{"formula": "PuZrAs2", "sg": "R-3m", "xc": "r²SCAN", "conventional cell volume (hexagonal axes) [Å³]": 271.4, "number of formula units Z": 3}